Pb3Si (R3m) | PET-MAD-S 1.6 (machine-learned potential) | cell volume (hexagonal axes, 12 atoms) 428.6 Å³
GeHfTe₄ (#36) | r2SCAN+rVV10 | cell volume 711.8 Å³ | number of atoms in the cell 24
Ir₃O₂₀Ru₂Si₂Ti₃ (#65) | r2SCAN+U | cell volume 598.2 Å³ | number of formula units Z 2
BeMg₅NiO₈ (#71) | r²SCAN | cell volume (Z = 2) 274.4 Å³ | volume per atom 9.148 Å³